First-principles data

Formula; Symmetry; Functional; Result
WF6 (tungsten hexafluoride); Pnma; r2SCAN+rVV10, harmonic; "upper limit of the phonon spectrum calculated with vdW-corrected r²SCAN 765 1/cm; vibrational contribution to the entropy at 298 K (r²SCAN with dispersion) 190.4 J/(mol K); r2SCAN+vdW most imaginary phonon frequency (negative, or 0 if there are no imaginary modes) 0 1/cm"
Mg2Ag3Zn2; C2/m; DFT-r2SCAN; "E_hull 25 meV per atom; atomization energy per atom 2.27 eV per atom; density of states at the Fermi energy 0.27 per eV per atom; unenhanced Sommerfeld coefficient γ 4.41 mJ/(mol K²); volumetric mass density 7.14 g/cm3"